DFT results

Q: What does DFT (r2SCAN) give for V4AlC3 MAX phase (P63/mmc)?
A: The λ is 0.23, the Σλ_ν/λ for the three lowest phonon branches (ν = 1–3) is 10 %, the SC transition temperature (Tc) is 0.00 K, the anisotropic superconducting transition temperature is 0.00 K, the phonon-enhanced Sommerfeld coefficient is 8.9 mJ/(K² mol of formula units) and the total density of states at E_F (spin up + spin down) is 0.38 per eV per atom.

Task: estimate the DFT-LDA result for PtRuMoW (Pmmm).
Answer: DOS within ~0.2 eV of E_F 0.586 states/eV per atom and Fermi-surface average of v_F 5.691 10⁵ m/s

Q: What does hybrid DFT (HSE06) give for UGdRa₂O₆ (Fm3̄m)?
A: The maximum magnitude of the atomic-sphere moment μ(Gd) is 6.86 μ_B and the maximum magnitude of the atomic-sphere moment μ(U) is 0.88 μ_B.

Task: estimate the r2SCAN+U result for Mn₃SrSb₂O₉ (P6₃/mcm).
Answer: cell volume per atom 13 Å^3/atom

Q: What does DFT (r2SCAN) give for AgRb₃Si₄ (Pmmn)?
A: The cell volume per atom is 32 Å^3/atom.

Task: estimate the r2SCAN+rVV10 result for ThFr₂Se₃ (C2/m).
Answer: hull distance 0.0 meV/atom, ρ_calc 6.53 g/cm^3 and formation energy E_f calculated with spin–orbit coupling (SOC) -1.760 eV/atom

Task: estimate the DFT (r2SCAN) result for Fe₉Nb₂Sc (R3̄m).
Answer: occupation n_3d per Sc atom 1.9, Sc 3d-band center vs. E_F (occupied states) -2.03 eV, occupation n_4d per Nb atom 4.3, Nb 4d-band center vs. E_F (occupied states) -2.61 eV, occupation n_3d per Fe atom 6.8 and Fe 3d-band center vs. E_F (occupied states) -2.53 eV

Task: estimate the r2SCAN with HSE06 band edges result for N on O's site in Na3OCl (Pm-3m) (in the growth that favours it most).
Answer: defect formation energy ΔH_D,q (q = 0, E_F = E_V) 2.35 eV and defect formation energy ΔH_D,q (q = -1, E_F = E_V) 5.31 eV

Task: estimate the DFT (r2SCAN) result for CaPd4AlSn2 (R-3m).
Answer: N_3d(E_F) of Ca in states/(eV·Ca atom) 0.34, N_4d(E_F) of Pd in states/(eV·Pd atom) 0.23, N_3p(E_F) of Al in states/(eV·Al atom) 0.20, N_5s(E_F) of Sn in states/(eV·Sn atom) 0.074 and N_5p(E_F) of Sn in states/(eV·Sn atom) 0.50

Task: estimate the DFT (r2SCAN) result for ScYO₂Se (P2₁/m) (at 300 K).
Answer: lattice thermal conductivity 7.6 W/(m K), phonon thermal conductivity of the isotopically pure crystal 7.7 W/(m K), lattice thermal conductivity including grain-boundary scattering (100 nm grains) 5.2 W/(m K), lattice thermal diffusivity 3.8 mm²/s, heat capacity at constant volume (C_v) 1.99 MJ/(m³ K) and heat-capacity-weighted mean anharmonic linewidth relative to frequency (%) 1.6

Q: What does r2SCAN+rVV10 shifted to the HSE06 gap give for Sn₂BaK₂S₄ (C2/m)?
A: The calculated absorption threshold measured from the band-gap energy is 0.14 eV, the direct absorption onset at α = 10 μm⁻¹ is 2.12 eV, the α at 589 nm (direct transitions only) is 8.5 per μm and the ideal solar cell efficiency η (thickness L = 0.5 μm, direct absorption) is 28.0 %.

Task: estimate the PBE0 result for Ti₈PbCa₃F₄₀ (Cm) (remark: without LO-TO splitting).
Answer: highest optical phonon frequency at Γ 746 cm⁻¹

Task: estimate the r2SCAN+U result for MnNaSi₂O₆ (C2/c) (at 300 K).
Answer: cubic force at classical thermal amplitudes (% of harmonic) 14, four-phonon share of heat-carrying phonon scattering in per cent 9 and 100 × κ_C/(κ_P + κ_C) 7

Q: What does DFT (r2SCAN) give for Y2Ni2Cu (C2/c) (remark: metallic, and in good metals electrons carry most of the heat)?
A: The Pugh's ductility index (B/G) is 4.02, the speed of longitudinal sound waves is 4.32 km s⁻¹, the transverse wave speed c_T is 1.87 km s⁻¹, the average acoustic velocity is 2.11 km s⁻¹, the Θ_D is 240 K and the minimum lattice thermal conductivity κ_min is 0.66 W/(m K).

Q: What does r2SCAN+D4 give for hexagonal La2O3 (P-3m1)?
A: The C33 is 135 GPa, the C44 is 65.9 GPa and the C66 is 43.3 GPa.

Task: estimate the HSE06+D3(BJ) result for a selenium-for-iodine substitution (Se_I) in antimony sulfoiodide (C2/m) (1 in 12) (remark: doubtful: it includes the strain energy of another functional's geometry).
Answer: substitutional energy 1.9 eV